Simulation summary

crystal  space group  theory  volume of the conventional unit cell (16 atoms) [Å³]  volume per atom [Å³]
α-MgPd3  I4/mmm  r2SCAN  243.0  15.19